* Ge3Te4 (R-3m): BEEF-vdW cell volume V (hexagonal axes, Z = 3) 621.4 Å³
* BaCd2F7 (I4/mmm): r2SCAN conventional cell volume (20 atoms) 273.8 Å³
* AuCu3-type Sn3Gd: r2SCAN (remark: not the ground state) volume of the unit cell 104.1 Å³, number of atoms in the cell 4
* wurtzite manganese monoxide (P63mc): HISS (remark: not the ground state) conventional cell volume (4 atoms) 54.43 Å³, volume per atom 13.61 Å³
* calcium hexaboride (Pm-3m): MACE-MPA-0 (machine-learned potential) volume of the conventional unit cell (7 atoms) 70.40 Å³, volume per atom 10.06 Å³
* ZrTi5Pt4Ni2 (Pm): MACE-MPA-0 (machine-learned potential) volume of the conventional unit cell 192.8 Å³, number of formula units Z 1, volume per atom 16.06 Å³
* selenium (C2/c): r2SCAN+rVV10 unit cell volume 231.0 Å³, number of atoms in the cell 8
* CaPt3Si (I4mm): PBEsol cell volume (10 atoms) 174.7 Å³, volume per atom 17.47 Å³
* Fe3Cr (Pm-3n): r2SCAN (remark: doubtful) unit cell volume 97.24 Å³, number of formula units Z 2
* Ce2Na3Cl8 (C2/m): r2SCAN+U unit cell volume 740.5 Å³, number of formula units Z 2, volume per atom 28.48 Å³
* PtPdSi (I-4m2): r2SCAN+rVV10 conventional cell volume (6 atoms) 91.26 Å³
* cesium magnesium iodide (P63/mmc): PBEsol cell volume (10 atoms) 397.6 Å³
* Pd4CeSb12 (Im-3): r2SCAN unit cell volume 874.1 Å³, number of atoms in the cell 34, volume per atom 25.71 Å³
* IrLaGe3 (I4mm): PET-MAD-S 1.6 (machine-learned potential) volume of the unit cell 198.8 Å³, number of formula units Z 2
* GaYSrO4 (I4mm): MACE-MPA-0+D3(BJ) (machine-learned potential) volume of the conventional unit cell (14 atoms) 177.3 Å³
* Ta2SiGe3 (P3m1): r2SCAN unit cell volume (6 atoms) 138.9 Å³
* RuTaGe (P-6m2): HSE06 unit-cell volume (Z = 1) 45.38 Å³
* Al5PtTi2 (P2): EAM (force field) unit cell volume (Z = 1) 130.6 Å³
* Cu4O (P63/mmc): r2SCAN cell volume V (10 atoms) 107.3 Å³
* SnHgCu2Te2Se2 (Fmm2): HISS unit cell volume (32 atoms) 872.3 Å³, volume per atom 27.26 Å³
* Al5P2As2Sb (R3m): rVV10 cell volume V (hexagonal axes) 718.8 Å³, number of formula units Z 3
* IrNiMoSi2 (P21/m): r2SCAN unit cell volume (Z = 16) 1072 Å³
* Hg5S2Se3 (R3m): Stillinger-Weber (force field) volume of the conventional unit cell (hexagonal axes) 806.1 Å³, number of formula units Z 3
* ZnTc16Zr4Sc3 (P3m1): r2SCAN unit-cell volume 397.4 Å³, number of atoms in the cell 24, volume per atom 16.56 Å³
* CuPdLiH2 (P3m1): r2SCAN volume of the conventional unit cell 45.55 Å³, number of formula units Z 1
* Ni2Te3O8 (C2/c): r2SCAN+U cell volume V 740.0 Å³, number of formula units Z 4
* zinc dibromide (R-3m): r2SCAN+rVV10 unit cell volume (hexagonal axes) 224.6 Å³, number of atoms in the cell 9
* Zr3SiC2 (P63/mmc): r2SCAN conventional cell volume (Z = 2) 182.5 Å³
* NbTeS (Cm): rVV10 volume of the conventional unit cell 279.6 Å³, number of atoms in the cell 12
* SnCoS (Pmn21): r2SCAN unit-cell volume (6 atoms) 99.90 Å³, volume per atom 16.65 Å³
* InAu2Mn (Pmmm): SevenNet-0 (machine-learned potential) unit cell volume (4 atoms) 72.62 Å³
* UO3 (Pm-3m): r2SCAN+rVV10 unit cell volume 70.60 Å³, number of formula units Z 1